formula; space group; system; method; directionally averaged tensile surface stress [N/m]
Hf2Ga3; Fdd2; (100) surface, ending in HfGa over Ga; r²SCAN; 1.9